First-principles data

r2SCAN meta-GGA predicts that HfP2S6 [Fdd2] (+1% biaxial strain in the (001) plane) (remark: doubtful) has a mean electron effective mass of 1.76 electron masses.

r2SCAN meta-GGA gives NaSnN [P6₃mc] a mean electron effective mass of 0.22 electron masses.

DFT (PBEsol) predicts that zinc-blende AlP [F-43m] has a mean electron effective mass of 0.32 electron masses.

PBE+D3(BJ) predicts that AgH4InO4 [P2/m] has a mean electron effective mass of 0.35 electron masses.

DFT (PBEsol) predicts that Cu4BrCl3 [P-43m] has a mean electron effective mass of 0.18 electron masses.

DFT (PBEsol) predicts that TiPdSn [F4̄3m] (lattice parameters set to HfPdSn values) has a mean electron effective mass of 0.92 electron masses.

r2SCAN meta-GGA gives RbTlH₂S₂ [I4/m] a mean electron effective mass of 0.39 electron masses.

r2SCAN, without spin-orbit coupling predicts that K₂NaCu₃P₂ [R3̄m] has a mean electron effective mass of 0.45 electron masses.